Computed values

| Crystal | Space group | Case | Functional | Remark | Result |
|---|---|---|---|---|---|
| C₁₅H₁₉NO₂ | P1̄, #2 | - | r2SCAN+rVV10 shifted to the HSE06 gap | - | absorption threshold for vertical transitions at α = 1 μm⁻¹ 5.76 eV; computed energy difference ΔE (absorption onset minus band gap) 0.02 eV; absorption threshold for vertical transitions at α = 10 μm⁻¹ 5.84 eV; α at 589 nm (direct transitions only) 0.00 per μm; ideal PCE at 0.5 μm absorber thickness (direct transitions only) 0.0 % |
| Cs₂InV₂F₇ | I4/mmm, #139 | - | r2SCAN+U shifted to the HSE06 gap | - | n⊥c (λ = 589 nm) 1.73; refractive index at 589 nm for light polarized along c 1.72 |
| Ba₂BeSb₂ | Ibam, #72 | - | r2SCAN+rVV10 shifted to the HSE06 gap | - | index of refraction along a at a wavelength of 589 nm 3.67; refractive index along the b axis at 589 nm 3.76; refractive index at 589 nm for light polarized along c 3.67 |
| MgNi₄S₅ | I4̄, #82 | - | r2SCAN+rVV10 | - | ΔEf -0.6 eV atom⁻¹ |
| TlPuS2 | P63/mmc | - | r2SCAN+rVV10 shifted to the HSE06 gap | - | computed energy difference ΔE (absorption onset minus band gap) 0.97 eV; absorption threshold for vertical transitions at α = 10 μm⁻¹ 2.89 eV; α at 589 nm (direct transitions only) 0.00 per μm; ideal PCE at 0.5 μm absorber thickness (direct transitions only) 5.5 % |
| W₂Mo₂P₅As₃ | Cm, #8 | - | rev-vdW-DF2 | - | D(E) averaged from about 0.4 eV below to about 0.4 eV above EF 0.221 states/eV per atom |
| V₂Mn | I4/mmm, #139 | biaxially strained by -0.5% in the (110) plane | r²SCAN | - | computed band gap 0.0 eV |
| SrRu₄P₃ | P4/mmm, #123 | - | r²SCAN | - | Bader volume averaged over Sr sites 18.3 Å^3; Bader volume averaged over Ru sites 16.1 Å^3; Bader volume averaged over P sites 16.8 Å^3 |
| Rb₃Ge₂Cl₇ | I4/mmm, #139 | - | r2SCAN+rVV10 shifted to the HSE06 gap | - | n⊥c (λ = 589 nm) 2.37; refractive index at 589 nm for light polarized along c 2.09 |
| La₂GaSbO₇ | Imma, #74 | - | r²SCAN | - | conduction-band Fröhlich electron–phonon coupling constant 1.73; binding energy of the electron polaron 106 meV; electron effective mass including polaronic renormalisation 0.51 m₀; average longitudinal optical (LO) phonon energy 60 meV |
| BiF3 | Pnma | - | r2SCAN shifted to the HSE06 gap + SOC | - | absorption threshold for vertical transitions at α = 1 μm⁻¹ 5.70 eV; computed energy difference ΔE (absorption onset minus band gap) 0.03 eV; absorption threshold for vertical transitions at α = 10 μm⁻¹ 5.73 eV; α at 589 nm (direct transitions only) 0.00 per μm; ideal PCE at 0.5 μm absorber thickness (direct transitions only) 0.0 % |
| Mg₀.₀₆₂₅Zn₀.₉₃₇₅Se/AlP₀.₇₅As₀.₂₅ heterostructure, (110) orientation, at the in-plane lattice constant of GaAs₀.₄₃₇₅P₀.₅₆₂₅ | - | - | HSE06 + SOC | this method failed a lab check: barrier for electrons | barrier height for electrons going from Mg0.0625Zn0.9375Se to AlP0.75As0.25 -0.156 eV |
| Sr₂MnS₂F₂ | P4̄m2, #115 | - | HSE06 | - | computed band gap 3.8 eV |
| LaYPd | P21/c | - | r²SCAN | - | La 5d partial density of states at the Fermi level per eV per La atom 1.19; La 4f partial density of states at the Fermi level per eV per La atom 0.11; Y 4d partial density of states at the Fermi level per eV per Y atom 0.93; Pd 4d partial density of states at the Fermi level per eV per Pd atom 0.12 |
| ScInTe₃ | Cmc2₁, #36 | absolute temperature 300 K | r2SCAN+rVV10 | - | median vg of heat-carrying phonons along the κ_max direction 1.3 km/s; τ_median of heat carriers along the axis of largest κ 24 ps |
| Ag₂HgGeTe₄ | I4̄, #82 | neutral silver-site vacancy (V_Ag) (site 2 of 2), 32-atom supercell, referenced to the pure elements | r²SCAN | - | ΔEf 0.6 eV |